{"formula": "NiRh2Se4", "sg": "C2/m", "xc": "hybrid DFT (HSE06)", "me* (lightest direction) [m_e]": 0.18, "largest eigenvalue of the electron effective-mass tensor [m_e]": 1.2, "electron density-of-states effective mass [m_e]": 0.46, "effective density of states in the conduction band at room temperature [per cm³]": 7.8e+18, "mh* [m_e]": 0.76, "hole effective mass along the lightest direction [m_e]": 0.39}
{"formula": "Yb₂NCl₃", "sg": "No. 2", "xc": "DFT (r2SCAN)", "μ0M [T]": 0.085}
{"formula": "Ca-Mg-Y compound CaMg₆Y", "sg": "No. 187", "xc": "DFT (LDA)", "DOS near EF (about ±0.2 eV) [states/eV per atom]": 0.711}
{"formula": "LaBr2Cl", "sg": "Cmcm", "xc": "hybrid DFT (HSE06)", "volume per atom [Å³ per atom]": 33.9}
{"formula": "rubidium yttrium tin selenide (Rb₃Y₃SnSe₈)", "sg": "No. 166", "xc": "r²SCAN+rVV10", "number of electrons in occupied 4p states per Se atom": 4.8, "VBM-referenced center of mass of the occupied Se 4p partial DOS [eV]": -1.54}
{"formula": "La₄O₄Se₃ (010)", "sg": "No. 38", "case": "top layer Se (out of La₄O₄Se₃), then La₄O₄Se (out of La₄O₄Se₃) and La₄O₄Se₃, from the bulk band edges", "xc": "DFT (r2SCAN)", "E_vac − E_CBM [eV]": 3.23}
{"formula": "Hf3Pt on amorphous Al2O3", "xc": "DFT (r2SCAN)", "remark": "a learned potential made the glass", "Φm of the separated electrode [eV]": 3.520, "unrelaxed work of adhesion [J/m^2]": 3.451}
{"formula": "Zr-Ta-Ni compound ZrTa₃Ni₂", "sg": "No. 42", "xc": "DFT (r2SCAN)", "mean Bader basin volume V_Bader of Zr [Å^3]": 13.9, "mean Bader basin volume V_Bader of Ta [Å^3]": 17.6, "mean Bader basin volume V_Bader of Ni [Å^3]": 14.8}
{"formula": "cesium potassium lutetium antimonide (Cs₂KLuSb₂)", "sg": "No. 72", "xc": "r²SCAN+rVV10", "convex hull distance ΔE_hull [meV per atom]": 0.0, "cohesive energy [eV/atom]": 2.94, "calculated density [g/cm3]": 4.60, "SOC-corrected formation energy [eV/atom]": -0.835}
{"formula": "SbPO4", "sg": "Cmcm", "xc": "DFT (r2SCAN)", "volume per atom [Å³ per atom]": 13.9}
{"formula": "vaterite-type YBO₃", "sg": "No. 15", "case": "ion: O, by: vacancy, directions: 1", "xc": "a learned potential (on structures that it relaxed and DFT didn't)", "ML-potential V_O hopping barrier E_mig for the easiest percolating pathway [eV]": 2.01}
{"formula": "Pt-Zn-Ga compound PtZn₂Ga", "sg": "No. 194", "xc": "DFT (r2SCAN)", "reflectivity at 450 nm [%]": 53, "reflectivity at 550 nm [%]": 48, "reflectivity at 633 nm [%]": 51, "reflectivity at 650 nm [%]": 50}
{"formula": "ordered AgSn₁.₅Si₀.₅As₃", "sg": "No. 1", "xc": "PET-MAD-S 1.6 (machine-learned potential)", "polycrystalline shear wave velocity [km s⁻¹]": 1.967, "Debye temperature from elastic constants [K]": 220.4}
{"formula": "Hf2MgN", "sg": "Cmcm", "case": "on the lattice of Hf2ZnN", "xc": "hybrid DFT (HSE06)", "calculated band gap [eV]": 0.00}
{"formula": "Cd3ZnS3Te", "sg": "P3m1", "xc": "HISS", "calculated band gap [eV]": 0.95}
{"formula": "mercury niobium sulfide (HgNbS₄)", "sg": "No. 2", "xc": "r²SCAN+rVV10", "ΔEf [eV/atom]": -0.58}
{"formula": "Ir₂TeSeF₂", "sg": "No. 156", "case": "25% unlike-species pairs, P3m1 ordering", "xc": "r²SCAN+rVV10", "remark": "doubtful: two programs disagree under rev-vdW-DF2", "a-axis length [Å]": 3.619, "c [Å]": 9.270}
{"formula": "Au-Ag-Co-In compound Au₂AgCoIn₂", "sg": "No. 5", "xc": "DFT (PBEsol)", "remark": "not the ground state", "magnetic moment per atom [μ_B/atom]": 0.13}
{"formula": "ordered Hg₀.₃₇₅Zn₀.₆₂₅Te", "sg": "No. 8", "case": "neutral vacant Zn site (site 1 of 4), pure-element reservoirs, 32-atom supercell", "xc": "optPBE-vdW", "remark": "doubtful: it includes the strain energy of another functional's geometry", "energy of formation [eV]": 1.69}
{"formula": "La₃CuGeS₇", "sg": "No. 173", "case": "Mg atom occupying a La lattice site, growth conditions most conducive to defect formation", "xc": "r²SCAN with HSE06 band edges", "remark": "further charges may be stable", "defect formation enthalpy with the Fermi energy at midgap [eV]": 0.96}
{"formula": "Sr2AuSi3", "sg": "Fmmm", "xc": "DFT (r2SCAN)", "remark": "metallic, and in good metals electrons carry most of the heat", "Pugh ratio (K/G)": 1.33, "longitudinal speed of sound [km s⁻¹]": 5.12, "transverse acoustic velocity [km s⁻¹]": 3.13, "average acoustic velocity [km s⁻¹]": 3.46, "Debye temperature TD [K]": 359, "κ_min [W/m·K]": 0.77}
{"formula": "AlSiS₃", "sg": "No. 162", "xc": "r²SCAN+D3(BJ)", "lowest optical phonon frequency at Γ (imaginary shown as negative) [cm⁻¹]": 152.3}
{"formula": "ordered BeTe₀.₆Se₀.₄ (100)", "sg": "No. 119", "case": "top layer Be₅Te₃Se₂, then Be₅Te₃Se₂", "xc": "DFT (r2SCAN)", "bulk CBM minus lowest unoccupied surface-state energy [eV]": 0.27, "isotropic surface stress f (tensile positive) [N/m]": 0.4}
{"formula": "yttrium aluminum tungsten oxide (Y₂₄Al₇WO₄₈)", "sg": "No. 1", "xc": "DFT (r2SCAN)", "G [GPa]": 69, "Young modulus [GPa]": 179}